Simulation summary

compound & symmetry & method & conventional cell volume (Z = 1) [Å³] & volume per atom [Å³] \\
\hline
Ta3Ir4Zn & P4/mmm & r²SCAN & 122.6 & 15.33 \\